BaGa2Si2O8 (C2/c)
functional: r2SCAN
average QTAIM charge of Ba: 1.70 e
average QTAIM charge of Ga: 2.01 e
average QTAIM charge of Si: 3.32 e
average QTAIM charge of O: -1.55 e

BFN (Fm-3m, no. 225)
functional: r2SCAN+U
net magnetization: 0.00 μB per atom

Rb4Mg3H10 (Cmce), H vacancy, site 8f at 0 0.24 0.36, in equilibrium with the phases into which the crystal would decompose
functional: r2SCAN with HSE06 band edges
formation energy (EF = Eg/2): 0.21 eV

Ca3RuO6 (R-3, no. 148)
functional: r2SCAN
plasma energy: 0.79 eV
rms band velocity at the Fermi level: 0.86 ×10⁵ m/s
ρ0 × λ: 72.5 ×10⁻¹⁶ Ω m²
smallest principal plasma frequency: 0.58 eV
largest intraband plasma frequency: 0.88 eV
resistivity × MFP along the best axis: 61.0 ×10⁻¹⁶ Ω m²

BiIn2SbTe4 (P2/m, no. 10)
functional: r2SCAN+rVV10
DOS-weighted average phonon frequency ωav: 76 cm-1
TD derived from the average phonon frequency: 146 K
widest phononic band gap: 0 cm-1
zero-point energy (ZPE): 14.1 meV/atom
constant-volume specific heat capacity at 298 K: 0.184 J g⁻¹ K⁻¹

c-silicon, molybdenum at an interstitial site
functional: r2SCAN with HSE06 band edges
emission linewidth at 300 K for electron capture by the +1 charge state: 0.16 eV

RuFeZn4 (Pmmm, no. 47)
functional: WC
near-Fermi-level density of states (DOS, window half-width ≈ 0.2 eV): 0.569 states/eV per atom
spin polarization P close to the Fermi level: -32.63 %
highest spin moment of any atom: 2.114 μB

Mg2C3 (Pnnm)
functional: r2SCAN
Fröhlich-model mass m* of valence-band holes: 1.8 m_0
me* (Fröhlich model): 0.65 m_0

Ca8MgPd2 (C2/m, no. 12)
functional: r2SCAN
heat of formation: -0.28 eV/atom

SrCoNb2N4 (Cmcm, no. 63)
functional: r2SCAN
nearest-neighbour bond length d(Co–N): 1.89 Å
nearest-neighbour bond length d(Nb–N): 2.03 Å
nearest-neighbour bond length d(Sr–N): 2.47 Å

Sn5SeS4 (C2/m)
functional: r2SCAN + spin-orbit coupling
remark: The undoped crystal's own electrons and holes change the coefficient by 10 μV/K or more up to 10¹⁹ per cm³ at 300 K, up to 10²⁰ at 600 K and up to 10²⁰ at 900 K, and the second set's often at heavier doping and lower temperature too. Those values, of which some even have their sign reversed, hang on the gap, and on giving electrons and holes the same relaxation time. r2SCAN usually makes a gap too narrow. HSE06 gives these bands a gap of 0.13 eV
Seebeck coefficient α (undoped, direction of maximum σ, T = 300 K): -62 μV/K
Seebeck coefficient α (undoped, direction of maximum σ, T = 600 K): -36 μV/K
Seebeck coefficient α (undoped, direction of maximum σ, T = 900 K): -19 μV/K
intrinsic Seebeck coefficient along the second most conductive axis at 300 K: -54 μV/K
intrinsic Seebeck coefficient along the second most conductive axis at 600 K: -36 μV/K
intrinsic Seebeck coefficient along the second most conductive axis at 900 K: -21 μV/K

Mg2Ru3In (Cmmm, no. 65)
functional: BEEF-vdW
cell volume per atom: 16.1 A^3/atom

NdOs4Sb12 (Im-3), neutral Os vacancy, Os-rich
functional: r2SCAN
energy of formation: 1.36 eV

TiMoTaO6 (P-31c, no. 163)
functional: PBEsol+DMFT
largest paramagnetic-state d-shell local moment at long times: 2.757 μB
largest equal-time local magnetic moment of any d shell: 2.934 μB

Cs2Au5In8 (P-3m1), spin-orbit: if heavy
functional: Ziman's formula (on r2SCAN's electron-phonon coupling, with PBEsol's spin-orbit correction)
phonon-limited TCR at 300 K (r2SCAN, including any SOC correction): 0.342 % per K

Cs2AgNbS4 (Fddd, no. 70), (001)-oriented surface
functional: r2SCAN
surface ionization potential (IP): 4.70 eV